{"compound": "Ge3S2Se2Sn3Te2", "space_group": "#8", "method": "hybrid DFT (HSE06)", "remark": "doubtful: it includes the strain energy of another functional's geometry", "mixing energy relative to Sn3Ge3Se4Te2 and Sn3Ge3S4Te2 in the Cm structure [meV atom⁻¹]": -3.557}